Formula; Symmetry; Case; Functional; Remark; Result
PuMn2; R-3m; -; DFT-r2SCAN; -; "real part of the dielectric constant at a wavelength of 633 nm -5.8; imaginary part of the dielectric function at 633 nm 26"
BaNi3Ag2; P6/mmm; -; DFT-r2SCAN; -; frequency of the lowest Γ-point optical mode (negative values denote imaginary frequencies) 22.88 cm-1
Sr3CoNb2O9; C2/m; -; r2SCAN+U; -; "distance to the convex hull 0.0 meV/atom; theoretical density 5.58 g/cm3"
Ba7SrTi8O24; I4mm; Y on Ti's site; the study of a defect (r2SCAN, against HSE06's band edges, with one trapped carrier's self-interaction removed); -; defect formation energy E_f (EF at midgap, most favorable chemical potentials) 0.23 eV
CaFe2O4; Pnma; -; r2SCAN+U shifted to the HSE06 gap; -; "refractive index at 589 nm for light polarized along a 2.26; index of refraction along b at a wavelength of 589 nm 2.33; refractive index nc at 589 nm 2.32"
CsTl2AgCl4; Cmcm; -; DFT-HSE06; -; calculated band gap 3.69 eV
InGa3; Pm-3m; -; rev-vdW-DF2; -; cell volume per atom 21.0 Å^3/atom
Li4ZrS4; I-42m; -; DFT-r2SCAN; without LO-TO splitting; highest-frequency Γ mode without LO–TO splitting 460 cm-1